Measured properties

Ni21Zr8 (Ni21Zr8 type) by measurement -> Sommerfeld coefficient 72 mJ/(mol K²)
Sn (extrapolated to 0 K) by measurement -> Sommerfeld coefficient 1.78 mJ/(mol K²)
ZrN by measurement -> Sommerfeld coefficient 2.66 mJ/(mol K²)
Nb by measurement -> Sommerfeld coefficient 8.4 mJ/(mol K²)